Within HSE06, SrO2 (Pa-3) is found to have a calculated band gap of 5.2 eV.

Within r2SCAN, P10 Zn7 (#43) is found to have an electron Frohlich coupling of 0.554, an electron polaron binding of 11 meV, an electron polaron mass of 0.48 m_e, a hole Frohlich coupling of 0.756, a hole polaron binding of 15 meV and a hole polaron mass of 0.94 m_e.

Within r2SCAN+rVV10, NiAs-type PdSb is found to have a magnetic moment of 0.0 μB per atom.

C2 Co1 Fe1 La1 (#119) was studied in r2SCAN, where its field gradient Vzz (Co) equals 1.76 ×10²¹ V/m², its field gradient's asymmetry (Co) equals 0.00, its quadrupole coupling size (Co) equals 17.9 MHz, its highest NQR line (Co) equals 3.84 MHz, its field gradient Vzz (C) equals -0.51 ×10²¹ V/m² and its field gradient's asymmetry (C) equals 0.54.